Computed values

Formula	Symmetry	Method	Result
yttrium monohydride	#225	r2SCAN	unit cell volume 1104 Å³; number of formula units Z 32
Pt5PbGe	#123	HISS	unit cell volume (7 atoms) 115.7 Å³; volume per atom 16.53 Å³
MgRh2In	#225	SG4	unit cell volume (16 atoms) 246.4 Å³
AlB5P6	P-62m	PBE+D3(BJ)	unit cell volume 196.4 Å³; number of formula units Z 1
Ti4Co3IrGe4	#6	PET-OMat-S (machine-learned potential)	unit cell volume 171.6 Å³; number of formula units Z 1
Hf4Zr4CN	#12	r2SCAN	unit cell volume (Z = 2) 377.4 Å³
LaBiGa2O6	#36	r2SCAN	unit cell volume (Z = 4) 508.8 Å³
Ti2OsAu2	#139	r²SCAN+rVV10	unit cell volume 156.9 Å³; number of formula units Z 2
In2GaN3	P3m1	PBEsol	unit cell volume (12 atoms) 169.3 Å³
Bi2TaNbO8	P2/c	SevenNet-l3i5+D3(BJ) (machine-learned potential)	unit cell volume 379.3 Å³; number of formula units Z 2; volume per atom 15.80 Å³
rock-salt tantalum(IV) carbide	-	RPBE	unit cell volume (Z = 4) 90.79 Å³; volume per atom 11.35 Å³
TiNbO4	#119	PBEsol	unit cell volume 145.3 Å³; number of formula units Z 2
MgCu2Ag	#143	r2SCAN	unit cell volume 1073 Å³; number of atoms in the cell 72
IrPTe	#14	PBEsol	unit cell volume (12 atoms) 227.9 Å³; volume per atom 18.99 Å³
BiReO5	#2	r²SCAN+rVV10	unit cell volume (Z = 2) 226.1 Å³; volume per atom 16.15 Å³
Ba3Fe2O8	C2/m	r²SCAN+U	unit cell volume (Z = 2) 405.6 Å³
K2Ag2ZrTe4	C222	PBEsol	unit cell volume (Z = 2) 579.1 Å³
Pd5InTe2	#139	r2SCAN	unit cell volume 319.4 Å³; number of atoms in the cell 16
inverse spinel magnesium gallium oxide	#74	r2SCAN	unit cell volume 282.5 Å³; number of atoms in the cell 28; volume per atom 10.09 Å³
C2ZnN2	#122	HSE06+D3	unit cell volume 853.4 Å³; number of formula units Z 8
IrPtRu2Ni4Si4	I4mm	PET-OMat-S (machine-learned potential)	unit cell volume (24 atoms) 301.0 Å³
Ta4SnAs5	#12	r²SCAN+rVV10	unit cell volume 2987 Å³; number of atoms in the cell 160; volume per atom 18.67 Å³
nickel monosilicide	#14	r2SCAN	unit cell volume 94.49 Å³; number of formula units Z 4; volume per atom 11.81 Å³
Y5CuTe4	#87	r2SCAN	unit cell volume (Z = 2) 569.3 Å³